DFT results

orthorhombic FeTiTe2 (Pmna); r²SCAN+rVV10; formation energy per atom -0.5 eV/atom